Computed values

B2 ScCd (Pm-3m, #221) by SCAN => unit cell volume (2 atoms) 42.94 Å³, volume per atom 21.47 Å³
Cu by PBE => cell volume 48.24 Å³, number of atoms in the cell 4
C18H10CrO5 (P-1, #2) by r2SCAN+rVV10 => unit-cell volume (Z = 2) 708.6 Å³
cementite (Fe3C) (Pnma) by r2SCAN => conventional cell volume (Z = 4) 148.3 Å³, volume per atom 9.270 Å³